DFT results

[PET-MAD-S 1.6+D3(BJ) (machine-learned potential)] trigonal In3Ga5Se5S3 in P3m1: unit cell volume = 400.1 Å³, number of formula units Z = 1, volume per atom = 25.01 Å³
[r2SCAN meta-GGA] CoRh2Ir in Pmmm: unit cell volume (Z = 1) = 53.08 Å³, volume per atom = 13.27 Å³
[MS2] CoB in Pnma: unit cell volume = 60.88 Å³, number of atoms in the cell = 8
[DFT (PBEsol)] orthorhombic MgMn2NP in Cmcm: unit cell volume = 221.3 Å³, number of atoms in the cell = 20
[PET-OMat-S (machine-learned potential)] orthorhombic scandium monogermanide in Cmcm: unit cell volume = 154.8 Å³, number of atoms in the cell = 8
[HSEsol] monoclinic CuZnBS3 in Cc: unit cell volume = 373.9 Å³, number of atoms in the cell = 24
[DFT (PBEsol)] tetragonal Al2Se2Te in I41md: unit cell volume = 558.8 Å³, number of atoms in the cell = 20
[PBE+D3(BJ)] WMoS2Se2 in Cm: unit cell volume = 445.0 Å³, number of atoms in the cell = 24
[DFT (PBE)] PdNiGeSi in Pm: unit cell volume (Z = 2) = 116.1 Å³
[rVV10] orthorhombic carbon dioxide in Cmce: unit cell volume = 167.8 Å³, number of atoms in the cell = 12
[r2SCAN meta-GGA] orthorhombic Cr5Al in Cmmm (remark: doubtful): unit cell volume = 159.7 Å³, number of formula units Z = 2
[DFT (PBE)] LuCrSn4 in Cmmm: unit cell volume (Z = 4) = 587.5 Å³
[r2SCAN meta-GGA] trigonal Mg7Au2Ga in P3m1: unit cell volume (Z = 1) = 207.6 Å³
[r2SCAN meta-GGA] β-yttrium(III) fluoride: unit cell volume = 191.5 Å³, number of atoms in the cell = 16, volume per atom = 11.97 Å³
[DFT-LDA] Pd3CuAu2In6 in R-3: unit cell volume (hexagonal axes) = 705.8 Å³, number of atoms in the cell = 36, volume per atom = 19.60 Å³
[r2SCAN meta-GGA] Li2TiSiO5 in Pnma: unit cell volume (36 atoms) = 363.2 Å³
[r²SCAN+rVV10] trigonal Li8Ga3C18 in P3m1: unit cell volume (Z = 2) = 595.1 Å³
[DFT (PBEsol)] TiCo2Al in P4/mmm: unit cell volume (4 atoms) = 48.18 Å³
[SevenNet-0 (machine-learned potential)] orthorhombic MoReS2Te2 in Imm2: unit cell volume (24 atoms) = 551.1 Å³, volume per atom = 22.96 Å³
[DFT (PBEsol)] rhombohedral BiAlO3 in R3m: unit cell volume (hexagonal axes) = 166.5 Å³, number of formula units Z = 3
[r²SCAN+rVV10] RbBaMnS4 in P21/m: unit cell volume = 384.9 Å³, number of formula units Z = 2
[r2SCAN meta-GGA] K2Na2Ag2SbBi in Pm: unit cell volume (8 atoms) = 249.2 Å³, volume per atom = 31.15 Å³
[DFT (PBEsol)] orthorhombic GaIn3N4 in Pmn21: unit cell volume = 229.3 Å³, number of formula units Z = 2, volume per atom = 14.33 Å³
[r2SCAN meta-GGA] hexagonal Hf2ZrNbN4 in P-6m2: unit cell volume (Z = 1) = 91.74 Å³